First-principles data

Th2TiN4 [Cmce] by r2SCAN meta-GGA => unit-cell volume 389.5 Å³, number of atoms in the cell 28, volume per atom 13.91 Å³
K2B3H11 [Cm, #8] by DFT (PBE) => unit cell volume 386.2 Å³, number of atoms in the cell 32, volume per atom 12.07 Å³
rorisite (CaFCl) [P4/nmm, #129] by r2SCAN meta-GGA => volume of the unit cell 102.9 Å³, number of formula units Z 2
CsRbAuBr4 [Pmmm, #47] by DFT-LDA => volume of the conventional unit cell (7 atoms) 244.4 Å³
C13H11Br2NO [P-1, #2] by r2SCAN+rVV10 => cell volume (56 atoms) 597.5 Å³, volume per atom 10.67 Å³
CsNa2Sc3Se6 [Cm, #8] by DFT (PBEsol) => unit cell volume (24 atoms) 604.9 Å³
CaYZn4 [Imm2, #44] by r2SCAN meta-GGA => conventional cell volume (Z = 2) 241.7 Å³, volume per atom 20.14 Å³
PbTh2N2 [I4/mmm, #139] by r2SCAN meta-GGA => unit cell volume (10 atoms) 239.3 Å³, volume per atom 23.93 Å³
Mg2TiO4 [Pbam] by r2SCAN meta-GGA => cell volume V 142.7 Å³, number of atoms in the cell 14, volume per atom 10.19 Å³
LiScPtSn [F-43m, #216] by DFT (PBE) => volume of the unit cell 277.6 Å³, number of formula units Z 4
ZnWN2 [P63mc, #186] by r2SCANh => cell volume (8 atoms) 83.84 Å³
CdHgSSe [Pmm2] by LAK => cell volume V (4 atoms) 115.9 Å³
TlPb2Nb3O10 [C2/m, #12] by r2SCAN meta-GGA => volume of the unit cell (Z = 8) 1825 Å³
OsPBr [P21/c, #14] by r2SCAN+rVV10 => cell volume V (Z = 8) 465.4 Å³
Mo4Ni2N [Fd-3m, #227] by r2SCAN meta-GGA => cell volume 1401 Å³, number of atoms in the cell 112
HfScNbB6 [P-6m2, #187] by BLYP => cell volume V 89.81 Å³, number of atoms in the cell 9
hafnium tetrachloride (HfCl4) [P2/c, #13] by SevenNet-l3i5+D3(BJ) (machine-learned potential) => volume of the conventional unit cell 273.0 Å³, number of atoms in the cell 10
C8H6O4 [P-1, #2] by rev-vdW-DF2 => unit-cell volume 337.9 Å³, number of formula units Z 2
Ta3Ti5 [R32, #155] by DFT (PBEsol) => cell volume (hexagonal axes) 407.7 Å³, number of formula units Z 3
LaAlSi [I41md] by PET-MAD-S 1.6 (machine-learned potential) => unit cell volume (12 atoms) 277.1 Å³
Ba2CN2O [R-3m, #166] by MS1 => cell volume V (hexagonal axes) 370.7 Å³, number of atoms in the cell 18, volume per atom 20.60 Å³
AlZn3 [R-3m, #166] by rMS-RPBEl => unit cell volume (hexagonal axes, Z = 3) 179.1 Å³, volume per atom 14.92 Å³
Ba3CdO4 [Cmmm, #65] by DFT-LDA => unit cell volume (16 atoms) 292.3 Å³
La3As2O [Immm, #71] by SevenNet-0 (machine-learned potential) => unit-cell volume (12 atoms) 308.5 Å³